Formula, Space group, Method, Result
trigonal CeH₂P₂O₆, P3̄m1, r²SCAN+D4, unit cell volume (Z = 1) 151.3 Å³; volume per atom 13.75 Å³
Mg18Hg17InS36, C2, r²SCANh, unit cell volume 3489 Å³; number of atoms in the cell 144
orthorhombic AgNa₂RbO₂, Pnnm, r2SCAN, volume of the unit cell (Z = 2) 226.3 Å³; volume per atom 18.86 Å³
Mg5PdAg4, P4/mmm, r2SCAN, unit cell volume 175.7 Å³; number of atoms in the cell 10
tetragonal AuRhTa₂, P4/mmm, PET-OMat-S (machine-learned potential), unit cell volume (Z = 1) 66.31 Å³
monoclinic CaV₂O₆ (calcium metavanadate), C2/m, PBEsol, volume of the conventional unit cell 265.9 Å³; number of atoms in the cell 18; volume per atom 14.77 Å³
TiVC2, Imma, PBE, volume of the conventional unit cell 306.7 Å³; number of formula units Z 8; volume per atom 9.584 Å³
Na2N, Immm, rev-vdW-DF2, unit cell volume 1463 Å³; number of atoms in the cell 60
MgPdAg, Cmmm, r2SCAN, cell volume (12 atoms) 195.5 Å³
tetragonal SnGe₄Si₃, I4̄2m, r²SCAN+rVV10, volume of the conventional unit cell 363.5 Å³; number of formula units Z 2
chalcopyrite AgTlSe₂, I4̄2d, HSE06, unit cell volume (16 atoms) 469.3 Å³; volume per atom 29.33 Å³
orthorhombic ZnIn₂Se₄ (zinc indium selenide), Aem2, PET-OMAD-S+D3(BJ) (machine-learned potential), cell volume V 703.1 Å³; number of atoms in the cell 28
ZnCoFe4O8, F-43m, r²SCAN+U, cell volume (56 atoms) 603.7 Å³
triclinic Sn₂ZrHfSe₈, P1̄, rVV10, unit cell volume 320.8 Å³; number of formula units Z 1; volume per atom 26.73 Å³
monoclinic NpMnTlS₄, P2₁/m, r2SCAN, unit-cell volume (14 atoms) 341.6 Å³; volume per atom 24.40 Å³
Se, Cmcm, HSE06+D3, conventional cell volume 248.6 Å³; number of atoms in the cell 8; volume per atom 31.07 Å³